{"compound": "Bi2NiInO6", "space_group": "Pc", "method": "r2SCAN+U", "first-order pressure coefficient of the electronic gap [meV/GPa]": -15.0, "computed ∂Eg/∂(ln V) [eV]": 2.03, "computed derivative of the smallest direct gap with respect to ln V [eV]": 1.42, "logarithmic volume derivative of the magnetic moment": 0.66, "modulus of hydrostatic compression [GPa]": 135}
{"compound": "Y2AsSb", "space_group": "R-3m", "system": "Pb substituting for Y, 1 in 14", "method": "r2SCAN+SOC", "remark": "doubtful: it includes the strain energy of another functional's geometry", "substitutional energy [eV]": 4.0}